{"compound": "(11-20)-oriented Ir3Co4 surface", "space_group": "R3m, #160", "system": "6.6 Å thick film", "method": "BEEF-vdW", "remark": "doubtful: it includes the strain energy of another functional's geometry", "γ_surf [J m⁻²]": 2.52}
{"compound": "Ca3Cu9Al2", "space_group": "Immm, #71", "method": "DFT (r2SCAN)", "reflectivity for light of wavelength 450 nm [%]": 56, "reflectivity for light of wavelength 550 nm [%]": 60, "reflectivity for light of wavelength 633 nm [%]": 70, "reflectivity for light of wavelength 650 nm [%]": 72}
{"compound": "VTeSe4", "space_group": "P-1", "system": "sheet, 1 layer", "method": "r2SCAN+D3(BJ)", "formation enthalpy [eV per atom]": -0.23}
{"compound": "BaMn2In2", "space_group": "I4/mmm, #139", "method": "vdW-DF-cx", "cell volume per atom [Å3/atom]": 25.0}
{"compound": "LaAg3P2S8", "space_group": "C2/c", "system": "Mg on La's site", "method": "hybrid DFT (HSE06)", "(-/0) CTL above the VBM [eV]": 0.50, "(-/0) CTL below the CBM [eV]": 2.54}
{"compound": "CsO2", "space_group": "C2/m, #12", "method": "DFT (r2SCAN)", "cesium 5p occupation number per atom": 5.9, "barycentre of the filled part of the Cs 5p band referenced to the valence band edge Ev [eV]": -8.36, "oxygen 2p occupation number per atom": 4.3, "barycentre of the filled part of the O 2p band referenced to the valence band edge Ev [eV]": -4.50}
{"compound": "film of CoGa (110) on Ag2O (110)", "method": "r2SCAN+rVV10", "remark": "this method failed a lab check: work of separation", "work of separation (WoS) [J m⁻²]": 2.08}
{"compound": "(100)-oriented CdBe2S3 surface", "space_group": "Fdd2, #43", "method": "r2SCAN+rVV10", "surface χ (semilocal DFT) [eV]": 2.95, "surface ionization potential (semilocal DFT) [eV]": 6.35}
{"compound": "RbTlLi2Cd2Te4", "space_group": "C222, #21", "method": "DFT (r2SCAN)", "average ε∞": 6.827, "orientationally averaged refractive index in the long-wavelength limit": 2.613}
{"compound": "Mn3CP", "space_group": "Cmcm", "method": "DFT (r2SCAN)", "mean Mn Bader volume [Å3]": 9.7, "mean C Bader volume [Å3]": 9.9, "mean P Bader volume [Å3]": 16.1}
{"compound": "KHfCl14", "space_group": "P1, #1", "method": "r2SCAN+rVV10", "magnetization M [μ_B/atom]": 0.06}
{"compound": "FeRhIrAl", "space_group": "F-43m, #216", "method": "DFT (r2SCAN)", "ε″ (interband, 3 eV)": 24, "ε″ (interband, 5 eV)": 7.1}
{"compound": "NH4YbCl3", "space_group": "R3, #146", "method": "hybrid DFT (HSE06)", "calculated Eg [eV]": 2.71}
{"compound": "Ti5CN4", "space_group": "R-3m, #166", "method": "r2SCAN, harmonic", "r²SCAN maximum phonon frequency ω_max [cm^-1]": 702, "lowest cell-doubling phonon frequency (r2SCAN, negative if imaginary) [cm^-1]": 83, "band-edge frequency ratio f_upper/f_lower of the first phononic bandgap calculated with r2SCAN (1 if no gap exists)": 1.28, "CV per unit volume at 298 K (r²SCAN, harmonic) [MJ/(m³·K)]": 3.121}
{"compound": "RbKTl2O2", "space_group": "Cm, #8", "method": "DFT (r2SCAN)", "F_vib(50 K) [meV atom⁻¹]": 27, "F_vib(100 K) [meV atom⁻¹]": 20, "F_vib(200 K) [meV atom⁻¹]": -5, "F_vib(298 K) [meV atom⁻¹]": -41, "F_vib(600 K) [meV atom⁻¹]": -195, "F_vib(1000 K) [meV atom⁻¹]": -458}
{"compound": "Fr2ZnF4", "space_group": "I4/mmm, #139", "method": "DFT (r2SCAN)", "Vzz(Fr) [×10²¹ V/m²]": 7.30, "asymmetry parameter of the electric field gradient at Fr": 0.00, "Vzz(Zn) [×10²¹ V/m²]": -6.73, "asymmetry parameter of the electric field gradient at Zn": 0.00, "absolute value of the nuclear quadrupole coupling constant of zinc [MHz]": 19.8, "highest-frequency Zn NQR line [MHz]": 5.95}
{"compound": "K5H3F2", "space_group": "C2/m, #12", "method": "r2SCAN shifted to the HSE06 gap", "RI (long-wavelength limit)": 1.51, "high-frequency dielectric constant": 2.28, "589 nm refractive index": 1.54, "static electronic birefringence": 0.003, "birefringence (λ = 589 nm)": 0.004, "reciprocal dispersive power": 27}
{"compound": "Ti2AlSiGe", "space_group": "Imm2, #44", "method": "DFT (r2SCAN)", "lowest zone-center optical phonon frequency (negative if imaginary) [cm^-1]": 106.6}
{"compound": "amorphous Ta54Ti36Si10 oxide", "method": "r2SCAN+rVV10", "remark": "a learned potential made the glass", "Cahill–Pohl κ_min at room temperature [W/(m K)]": 0.91, "high-temperature amorphous limit of thermal conductivity (Cahill–Pohl) [W/(m K)]": 1.0, "longitudinal sound velocity vl [km/s]": 4.69, "shear-wave velocity VS [km/s]": 2.63}
{"compound": "TiV3N4", "space_group": "Pm-3m, #221", "method": "DFT (r2SCAN)", "shear modulus [GPa]": 160, "modulus of elasticity [GPa]": 403, "Poisson ratio": 0.26, "density [g/cm3]": 5.84, "bulk modulus [GPa]": 281, "AU": 0.06}
{"compound": "ordered MoTe1.5Se0.5", "space_group": "P3m1, #156", "system": "T = 600 K", "method": "r2SCAN+rVV10", "median group velocity of heat-carrying phonons along the direction of lowest thermal conductivity [km/s]": 1.4, "median τph (heat carriers, lowest-κ direction) [ps]": 56}
{"compound": "ScHfGa2", "space_group": "Amm2, #38", "method": "DFT (r2SCAN)", "shear modulus [GPa]": 66.0, "modulus of elasticity [GPa]": 164, "Poisson ratio": 0.24, "density [g/cm3]": 7.89, "bulk modulus [GPa]": 107, "AU": 0.92}
{"compound": "MgZrIrIn", "space_group": "F-43m, #216", "method": "DFT (r2SCAN)", "valence-band separation Ev1 − Ev2 [eV]": 0.00}
{"compound": "Rb2TlCeSe4", "space_group": "P2/m", "method": "r2SCAN+rVV10", "cell volume per atom [Å3/atom]": 31.6}
{"compound": "tetragonal double perovskite Cs2AgAuCl6", "method": "r2SCAN+rVV10", "formation enthalpy [eV per atom]": -1.38}
{"compound": "cotunnite-type CaH2", "system": "T = 300 K", "method": "DFT (r2SCAN)", "upper cut-off frequency enclosing 50% of the integrated spectral thermal conductivity κ(ω) [cm^-1]": 123, "upper cut-off frequency enclosing 90% of the integrated spectral thermal conductivity κ(ω) [cm^-1]": 211}
{"compound": "Ba6Sb2AsN", "space_group": "P21/c, #14", "method": "r2SCAN+rVV10", "nearest-neighbour bond length d(Ba–N) [Å]": 2.78, "nearest-neighbour bond length d(Ba–As) [Å]": 3.17, "nearest-neighbour bond length d(Ba–Sb) [Å]": 3.48}
{"compound": "MnFeSbO6", "space_group": "P42nm, #102", "method": "r2SCAN+U", "electron effective mass [m_0]": 3.50}
{"compound": "Ti2TaSn", "space_group": "Cmcm, #63", "method": "HISS", "calculated Eg [eV]": 0.00}
{"compound": "Li2Sr2N", "space_group": "R-3m, #166", "method": "vdW-DF3-opt2", "magnetization M [μ_B/atom]": 0.00}
{"compound": "Ni2RhZn", "space_group": "I4/mmm", "method": "r2SCAN with spin–orbit coupling", "m_orb(Ni) for M ∥ c [Bohr magnetons]": 0.039, "Ni orbital moment for magnetization along the a axis [Bohr magnetons]": 0.028}
{"compound": "Ca3BCNCl2", "space_group": "Pnma", "method": "DFT (r2SCAN)", "mean Ca Bader volume [Å3]": 13.2, "mean B Bader volume [Å3]": 5.0, "mean C Bader volume [Å3]": 24.0, "mean N Bader volume [Å3]": 21.6, "mean Cl Bader volume [Å3]": 29.2}